AlAg<sub>4</sub>F<sub>7</sub> (C2/m) by r2SCAN+rVV10 => cell volume (24 atoms) 314.6 Å³
TaAl<sub>2</sub>C<sub>2</sub> (C2/c) by PBEsol => volume of the conventional unit cell 232.9 Å³, number of formula units Z 4
PdZn2 (Pnma) by r²SCAN => unit cell volume (Z = 4) 167.8 Å³
RbTlHgS2 (P2/c) by optB88-vdW => cell volume (10 atoms) 334.8 Å³
Tl<sub>6</sub>TeO<sub>6</sub> (R-3) by r2SCAN+U => volume of the unit cell (hexagonal axes) 759.7 Å³, number of atoms in the cell 39
NaSr2O6I (Fm-3m) by WC => cell volume 541.2 Å³, number of atoms in the cell 40, volume per atom 13.53 Å³
Cd<sub>2</sub>PdMg<sub>2</sub> (I4/mmm) by r²SCAN => unit cell volume (Z = 2) 187.3 Å³
Na<sub>5</sub>FBr<sub>4</sub> (I4/mmm) by PBE => unit cell volume 539.2 Å³, number of atoms in the cell 20, volume per atom 26.96 Å³
VSbO<sub>5</sub> (C2/c) by r2SCAN+rVV10 => unit cell volume (28 atoms) 395.4 Å³, volume per atom 14.12 Å³
InB<sub>3</sub>N<sub>2</sub>P<sub>2</sub> (P-6m2) by rev-vdW-DF2 => unit cell volume 120.8 Å³, number of formula units Z 1
Ni<sub>6</sub>NbSb (P-6m2) by r²SCAN => volume of the conventional unit cell 97.92 Å³, number of formula units Z 1
Lu3Ag3Sn2Se8 (R-3m) by r2SCAN+rVV10 => unit cell volume (hexagonal axes) 1148 Å³, number of atoms in the cell 48
SnCdZn2O4 (P3m1) by r²SCAN => volume of the unit cell 115.8 Å³, number of atoms in the cell 8
In<sub>2</sub>Mg<sub>2</sub>Se<sub>3</sub>Te<sub>2</sub> (P-3m1) by PET-OMAD-S+D3(BJ) (machine-learned potential) => unit cell volume (Z = 1) 238.0 Å³
Al<sub>3</sub>CuNiRh (Cmcm) by r2SCAN+rVV10 => unit cell volume 308.6 Å³, number of atoms in the cell 24
AuPd<sub>8</sub>Ge<sub>2</sub> (C2/m) by r²SCAN => volume of the unit cell 337.5 Å³, number of formula units Z 2
PuYK<sub>2</sub>O<sub>4</sub> (P2/m) by r²SCAN => unit-cell volume (8 atoms) 133.5 Å³
PbBaF<sub>6</sub> (R-3m) by r2SCAN+rVV10 => volume of the conventional unit cell (hexagonal axes) 372.5 Å³, number of formula units Z 3
SnAu<sub>2</sub>Mg (Fm-3m) by WC => conventional cell volume 307.4 Å³, number of atoms in the cell 16
Rb2Ti(IO3)6 (R-3) by r²SCAN => unit cell volume (hexagonal axes, Z = 3) 1309 Å³
CuRb<sub>3</sub>Cl<sub>5</sub> (C2/c) by r2SCAN+rVV10 => volume of the conventional unit cell 1044 Å³, number of atoms in the cell 36, volume per atom 29.00 Å³
PbHgLi<sub>2</sub> (P4/mmm) by r²SCAN => unit cell volume (4 atoms) 80.16 Å³, volume per atom 20.04 Å³
Ba4CuZn (P4/mmm) by optPBE-vdW => volume of the conventional unit cell (6 atoms) 250.3 Å³
CdB (R-3m) by r2SCAN+rVV10 => unit cell volume (hexagonal axes) 161.0 Å³, number of atoms in the cell 12